* C<sub>2</sub>H<sub>6</sub>CsF<sub>2</sub>Ga (C2/c): r2SCAN+rVV10 bulk modulus divided by modulus of rigidity 2.12, longitudinal wave velocity 2.49 km s⁻¹, transverse wave speed c<sub>T</sub> 1.34 km s⁻¹, mean acoustic wave velocity 1.50 km s⁻¹, Debye temperature θ<sub>D</sub> 190 K, lower limit of lattice thermal conductivity 0.52 W/mK
* GeSiS3 (P21/c): r2SCAN+rVV10 bulk modulus divided by modulus of rigidity 1.51, longitudinal wave velocity 3.72 km s⁻¹, transverse wave speed c<sub>T</sub> 2.21 km s⁻¹, mean acoustic wave velocity 2.44 km s⁻¹, Debye temperature θ<sub>D</sub> 255 K, lower limit of lattice thermal conductivity 0.56 W/mK
* Ca2MgGa3 (Cm): r2SCAN (remark: metallic, and in good metals electrons carry most of the heat) bulk modulus divided by modulus of rigidity 1.47, longitudinal wave velocity 4.87 km s⁻¹, transverse wave speed c<sub>T</sub> 2.91 km s⁻¹, mean acoustic wave velocity 3.22 km s⁻¹, Debye temperature θ<sub>D</sub> 339 K, lower limit of lattice thermal conductivity 0.75 W/mK
* TaPd<sub>8</sub>Au<sub>2</sub> (C2/m): r2SCAN (remark: metallic, and in good metals electrons carry most of the heat) bulk modulus divided by modulus of rigidity 2.85, longitudinal wave velocity 4.44 km s⁻¹, transverse wave speed c<sub>T</sub> 2.17 km s⁻¹, mean acoustic wave velocity 2.44 km s⁻¹, Debye temperature θ<sub>D</sub> 291 K, lower limit of lattice thermal conductivity 0.79 W/mK
* C<sub>6</sub>H<sub>13</sub>O<sub>3</sub>P (P2<sub>1</sub>/m): r2SCAN+rVV10 bulk modulus divided by modulus of rigidity 2.19, longitudinal wave velocity 3.95 km s⁻¹, transverse wave speed c<sub>T</sub> 2.10 km s⁻¹, mean acoustic wave velocity 2.35 km s⁻¹, Debye temperature θ<sub>D</sub> 348 K, lower limit of lattice thermal conductivity 1.1 W/mK
* Sc<sub>8</sub>FeSn<sub>2</sub> (Immm): r2SCAN (remark: metallic, and in good metals electrons carry most of the heat) bulk modulus divided by modulus of rigidity 1.70, longitudinal wave velocity 5.21 km s⁻¹, transverse wave speed c<sub>T</sub> 3.00 km s⁻¹, mean acoustic wave velocity 3.33 km s⁻¹, Debye temperature θ<sub>D</sub> 354 K, lower limit of lattice thermal conductivity 0.79 W/mK
* Ca<sub>2</sub>Ru<sub>7</sub>O<sub>18</sub> (P-1): r2SCAN bulk modulus divided by modulus of rigidity 2.20, longitudinal wave velocity 5.93 km s⁻¹, transverse wave speed c<sub>T</sub> 3.16 km s⁻¹, mean acoustic wave velocity 3.53 km s⁻¹, Debye temperature θ<sub>D</sub> 465 K, lower limit of lattice thermal conductivity 1.3 W/mK
* CaLa<sub>4</sub>Pt<sub>4</sub> (I4/m): r2SCAN (remark: metallic, and in good metals electrons carry most of the heat) bulk modulus divided by modulus of rigidity 2.40, longitudinal wave velocity 3.02 km s⁻¹, transverse wave speed c<sub>T</sub> 1.57 km s⁻¹, mean acoustic wave velocity 1.75 km s⁻¹, Debye temperature θ<sub>D</sub> 169 K, lower limit of lattice thermal conductivity 0.36 W/mK
* Ni9IrZn2 (P4/mmm): r2SCAN (remark: metallic, and in good metals electrons carry most of the heat) bulk modulus divided by modulus of rigidity 2.21, longitudinal wave velocity 5.60 km s⁻¹, transverse wave speed c<sub>T</sub> 2.97 km s⁻¹, mean acoustic wave velocity 3.32 km s⁻¹, Debye temperature θ<sub>D</sub> 442 K, lower limit of lattice thermal conductivity 1.3 W/mK
* Ca<sub>2</sub>YMg<sub>9</sub> (R-3m): r2SCAN (remark: metallic, and in good metals electrons carry most of the heat) bulk modulus divided by modulus of rigidity 1.62, longitudinal wave velocity 5.74 km s⁻¹, transverse wave speed c<sub>T</sub> 3.34 km s⁻¹, mean acoustic wave velocity 3.71 km s⁻¹, Debye temperature θ<sub>D</sub> 370 K, lower limit of lattice thermal conductivity 0.78 W/mK
* SrRuSn<sub>2</sub> (P2<sub>1</sub>/m): r2SCAN (remark: metallic, and in good metals electrons carry most of the heat) bulk modulus divided by modulus of rigidity 2.69, longitudinal wave velocity 3.96 km s⁻¹, transverse wave speed c<sub>T</sub> 1.98 km s⁻¹, mean acoustic wave velocity 2.22 km s⁻¹, Debye temperature θ<sub>D</sub> 223 K, lower limit of lattice thermal conductivity 0.50 W/mK
* Sc<sub>2</sub>Mg<sub>2</sub>CuAgAu<sub>2</sub> (P-4m2): r2SCAN (remark: metallic, and in good metals electrons carry most of the heat) bulk modulus divided by modulus of rigidity 2.53, longitudinal wave velocity 4.23 km s⁻¹, transverse wave speed c<sub>T</sub> 2.15 km s⁻¹, mean acoustic wave velocity 2.41 km s⁻¹, Debye temperature θ<sub>D</sub> 275 K, lower limit of lattice thermal conductivity 0.70 W/mK
* EuZn<sub>2</sub> (Imma): r2SCAN (remark: metallic, and in good metals electrons carry most of the heat) bulk modulus divided by modulus of rigidity 2.56, longitudinal wave velocity 3.15 km s⁻¹, transverse wave speed c<sub>T</sub> 1.60 km s⁻¹, mean acoustic wave velocity 1.79 km s⁻¹, Debye temperature θ<sub>D</sub> 191 K, lower limit of lattice thermal conductivity 0.46 W/mK
* Zr2Zn3 (P4/mbm): r2SCAN (remark: metallic, and in good metals electrons carry most of the heat) bulk modulus divided by modulus of rigidity 2.41, longitudinal wave velocity 4.99 km s⁻¹, transverse wave speed c<sub>T</sub> 2.58 km s⁻¹, mean acoustic wave velocity 2.89 km s⁻¹, Debye temperature θ<sub>D</sub> 330 K, lower limit of lattice thermal conductivity 0.83 W/mK
* ScHTe (P-6m2): r2SCAN bulk modulus divided by modulus of rigidity 1.41, longitudinal wave velocity 5.21 km s⁻¹, transverse wave speed c<sub>T</sub> 3.15 km s⁻¹, mean acoustic wave velocity 3.48 km s⁻¹, Debye temperature θ<sub>D</sub> 405 K, lower limit of lattice thermal conductivity 0.98 W/mK
* Sc3PdPt2Ga3 (P-62m): r2SCAN (remark: metallic, and in good metals electrons carry most of the heat) bulk modulus divided by modulus of rigidity 2.77, longitudinal wave velocity 4.60 km s⁻¹, transverse wave speed c<sub>T</sub> 2.27 km s⁻¹, mean acoustic wave velocity 2.55 km s⁻¹, Debye temperature θ<sub>D</sub> 294 K, lower limit of lattice thermal conductivity 0.76 W/mK
* MgCoSn4 (I4/mcm): r2SCAN (remark: metallic, and in good metals electrons carry most of the heat) bulk modulus divided by modulus of rigidity 2.38, longitudinal wave velocity 3.76 km s⁻¹, transverse wave speed c<sub>T</sub> 1.95 km s⁻¹, mean acoustic wave velocity 2.19 km s⁻¹, Debye temperature θ<sub>D</sub> 233 K, lower limit of lattice thermal conductivity 0.55 W/mK
* Ba<sub>3</sub>SbBO<sub>3</sub> (P6<sub>3</sub>/mmc): r2SCAN+rVV10 bulk modulus divided by modulus of rigidity 1.72, longitudinal wave velocity 4.21 km s⁻¹, transverse wave speed c<sub>T</sub> 2.41 km s⁻¹, mean acoustic wave velocity 2.68 km s⁻¹, Debye temperature θ<sub>D</sub> 275 K, lower limit of lattice thermal conductivity 0.60 W/mK
* LaScIn<sub>2</sub> (P4/mmm): r2SCAN (remark: metallic, and in good metals electrons carry most of the heat) bulk modulus divided by modulus of rigidity 2.41, longitudinal wave velocity 3.74 km s⁻¹, transverse wave speed c<sub>T</sub> 1.93 km s⁻¹, mean acoustic wave velocity 2.16 km s⁻¹, Debye temperature θ<sub>D</sub> 216 K, lower limit of lattice thermal conductivity 0.48 W/mK
* Ba<sub>2</sub>LaAlS<sub>5</sub> (Cmc2<sub>1</sub>): r2SCAN+rVV10 bulk modulus divided by modulus of rigidity 2.00, longitudinal wave velocity 4.26 km s⁻¹, transverse wave speed c<sub>T</sub> 2.33 km s⁻¹, mean acoustic wave velocity 2.60 km s⁻¹, Debye temperature θ<sub>D</sub> 258 K, lower limit of lattice thermal conductivity 0.55 W/mK
* AgZn<sub>2</sub>GaSe<sub>4</sub> (I-42m): r2SCAN bulk modulus divided by modulus of rigidity 2.59, longitudinal wave velocity 4.15 km s⁻¹, transverse wave speed c<sub>T</sub> 2.09 km s⁻¹, mean acoustic wave velocity 2.35 km s⁻¹, Debye temperature θ<sub>D</sub> 243 K, lower limit of lattice thermal conductivity 0.56 W/mK
* Cd<sub>3</sub>ZnSe<sub>4</sub> (P-43m): r2SCAN+rVV10 bulk modulus divided by modulus of rigidity 3.32, longitudinal wave velocity 3.79 km s⁻¹, transverse wave speed c<sub>T</sub> 1.76 km s⁻¹, mean acoustic wave velocity 1.98 km s⁻¹, Debye temperature θ<sub>D</sub> 197 K, lower limit of lattice thermal conductivity 0.45 W/mK
* La<sub>3</sub>RuAl<sub>3</sub>Sn<sub>2</sub> (P-62m): r2SCAN (remark: metallic, and in good metals electrons carry most of the heat) bulk modulus divided by modulus of rigidity 1.65, longitudinal wave velocity 4.45 km s⁻¹, transverse wave speed c<sub>T</sub> 2.58 km s⁻¹, mean acoustic wave velocity 2.86 km s⁻¹, Debye temperature θ<sub>D</sub> 292 K, lower limit of lattice thermal conductivity 0.63 W/mK
* BaAg<sub>2</sub>SiSe<sub>2</sub>S<sub>2</sub> (C2): r2SCAN+rVV10 bulk modulus divided by modulus of rigidity 2.48, longitudinal wave velocity 3.69 km s⁻¹, transverse wave speed c<sub>T</sub> 1.89 km s⁻¹, mean acoustic wave velocity 2.12 km s⁻¹, Debye temperature θ<sub>D</sub> 218 K, lower limit of lattice thermal conductivity 0.50 W/mK
* CoNi2 (P21/m): r2SCAN (remark: metallic, and in good metals electrons carry most of the heat) bulk modulus divided by modulus of rigidity 2.43, longitudinal wave velocity 6.11 km s⁻¹, transverse wave speed c<sub>T</sub> 3.15 km s⁻¹, mean acoustic wave velocity 3.52 km s⁻¹, Debye temperature θ<sub>D</sub> 478 K, lower limit of lattice thermal conductivity 1.4 W/mK
* K4Mg3H10 (I4/mmm): r2SCAN bulk modulus divided by modulus of rigidity 1.22, longitudinal wave velocity 6.15 km s⁻¹, transverse wave speed c<sub>T</sub> 3.85 km s⁻¹, mean acoustic wave velocity 4.24 km s⁻¹, Debye temperature θ<sub>D</sub> 525 K, lower limit of lattice thermal conductivity 1.3 W/mK
* Sr<sub>2</sub>CaN (Immm): r2SCAN+rVV10 (remark: metallic, and in good metals electrons carry most of the heat) bulk modulus divided by modulus of rigidity 1.50, longitudinal wave velocity 4.00 km s⁻¹, transverse wave speed c<sub>T</sub> 2.38 km s⁻¹, mean acoustic wave velocity 2.63 km s⁻¹, Debye temperature θ<sub>D</sub> 246 K, lower limit of lattice thermal conductivity 0.48 W/mK
* NiPt<sub>2</sub>S<sub>4</sub> (Fd-3m): r2SCAN bulk modulus divided by modulus of rigidity 2.14, longitudinal wave velocity 5.16 km s⁻¹, transverse wave speed c<sub>T</sub> 2.77 km s⁻¹, mean acoustic wave velocity 3.09 km s⁻¹, Debye temperature θ<sub>D</sub> 359 K, lower limit of lattice thermal conductivity 0.91 W/mK
* Hf<sub>4</sub>Ir<sub>7</sub>Ge<sub>6</sub> (Im-3m): r2SCAN (remark: metallic, and in good metals electrons carry most of the heat) bulk modulus divided by modulus of rigidity 2.13, longitudinal wave velocity 4.86 km s⁻¹, transverse wave speed c<sub>T</sub> 2.61 km s⁻¹, mean acoustic wave velocity 2.91 km s⁻¹, Debye temperature θ<sub>D</sub> 345 K, lower limit of lattice thermal conductivity 0.89 W/mK
* C6H10 (P-1): r2SCAN+rVV10 bulk modulus divided by modulus of rigidity 1.44, longitudinal wave velocity 4.24 km s⁻¹, transverse wave speed c<sub>T</sub> 2.55 km s⁻¹, mean acoustic wave velocity 2.82 km s⁻¹, Debye temperature θ<sub>D</sub> 428 K, lower limit of lattice thermal conductivity 1.4 W/mK
* Ba<sub>2</sub>MgAl (Cmcm): r2SCAN (remark: metallic, and in good metals electrons carry most of the heat) bulk modulus divided by modulus of rigidity 1.62, longitudinal wave velocity 3.33 km s⁻¹, transverse wave speed c<sub>T</sub> 1.94 km s⁻¹, mean acoustic wave velocity 2.15 km s⁻¹, Debye temperature θ<sub>D</sub> 192 K, lower limit of lattice thermal conductivity 0.36 W/mK
* SrCrF<sub>4</sub> (I4/mcm): r2SCAN+U bulk modulus divided by modulus of rigidity 2.42, longitudinal wave velocity 5.24 km s⁻¹, transverse wave speed c<sub>T</sub> 2.71 km s⁻¹, mean acoustic wave velocity 3.03 km s⁻¹, Debye temperature θ<sub>D</sub> 368 K, lower limit of lattice thermal conductivity 0.99 W/mK